PBEsol run on BaMgBe4 (P6/mmm) finished: net moment = 0.00 μB per formula unit
HSE06+D3 run on Bi2I2SeTe (Pmn2_1, no. 31) finished: net moment = 0.00 μB/formula unit
r²SCAN+U run on Fe5O12V3 (P2_1, no. 4) finished: net moment = 3.0 μB per formula unit
r²SCAN+rVV10 run on Ag4P3 (P1, no. 1) finished: net magnetic moment = 0.00 μB per formula unit
r²SCAN+rVV10 run on indium monotelluride (P4/nmm, no. 129) finished: total spin moment = 0.00 μB/formula unit
r²SCAN run on MoN2Y (P-1, no. 2) finished: net moment = 0.00 μB per formula unit
r²SCAN+rVV10 run on F6NiPb2 (P-3, no. 147) finished: net moment = 2.00 μB per formula unit
PBE+U run on SrCr2B2O7 (C2) finished: net moment = 0.00 μB/formula unit
r²SCAN run on CoCrGaO4 (Imma, no. 74) finished: total magnetic moment = 0.00 μB per formula unit
r²SCAN run on La4NO3 (Pm-3m, no. 221) finished: net magnetic moment per formula unit = 0.00 μB
r²SCAN run on LiMg6O10ScZn2 (C2/m, no. 12) finished: total magnetic moment = 0.00 μB per formula unit
r²SCAN+rVV10 run on Al3Cu2 (P-3m1, no. 164) finished: total spin moment = 0.00 μB per formula unit
PBEsol run on CsTe5TiU (Pmma, no. 51) (remark: other calculations of this phase find no net moment) finished: magnetic moment = 1.78 μB/formula unit
r²SCAN run on Ag4AlCo2Cu (P4mm, no. 99) (remark: another spin order may be lower) finished: net moment = 2.87 μB/formula unit
r²SCANh run on CdN2W (P6_3mc, no. 186) finished: net magnetic moment = 0.00 μB/formula unit
r²SCAN run on Ca5LaGe3 (Imm2) finished: total magnetic moment per formula unit = 0.31 μB
r²SCAN+U run on Mn5O12Si (C2/m, no. 12) (remark: the magnetic order is undecided) finished: total spin moment = 3.00 μB per formula unit
r²SCAN run on Bi2FGdO4 (P4/mmm, no. 123) finished: total magnetic moment = 0.00 μB per formula unit
r²SCAN run on CuGeLa3S7 (P6_3, no. 173) finished: magnetic moment = 0.00 μB/formula unit
r²SCAN run on Y2CoAl (P4/mmm) finished: total spin moment = 0.00 μB per formula unit
r²SCAN+U run on Ba2CaCrO6 (Fm-3m, no. 225) finished: magnetic moment = 0.00 μB/formula unit
r²SCAN run on Al4FeNiRu2 (P4mm, no. 99) (remark: another spin order may be lower) finished: total magnetic moment per formula unit = 2.16 μB
revPBE run on EuLiPSe4 (Ama2, no. 40) (remark: in its own antiferromagnetic order) finished: net magnetic moment = 0.00 μB/formula unit
OFR2 run on Cr6HfN8Zr (Fmmm, no. 69) (remark: not the ground state) finished: total magnetic moment = 16.95 μB/formula unit
r²SCAN run on CuPtRbS3 (P-31m, no. 162) finished: magnetic moment = 0.00 μB/formula unit
r²SCAN run on Mn4CoVO8 (P-1) (remark: another spin order may be lower) finished: magnetic moment per formula unit = 7.99 μB
r²SCAN+rVV10 run on tungsten oxydichloride (P6_3/m, no. 176) finished: net moment per formula unit = 0.00 μB
r²SCAN run on Tl4Sr8AuNb11O40 (P4/m) finished: net moment = 0.00 μB/formula unit
rev-vdW-DF2 run on Ag2Co3F8 (R-3m, no. 166) (remark: another spin order may be lower) finished: net magnetic moment per formula unit = 9.00 μB
B3LYP run on AlCuGeSe4 (I-4, no. 82) finished: magnetic moment per formula unit = 0.00 μB
PBE run on alpha-iron(II) sulfate finished: magnetic moment = 0.00 μB per formula unit
r²SCAN run on RbCaOsO4 (P4/nmm) finished: magnetic moment = 0.00 μB per formula unit